DFT results

Cu2LaSrAs2 (space group #164)
functional: PET-OMat-S (machine-learned potential)
unit-cell volume (6 atoms): 133.1 Å³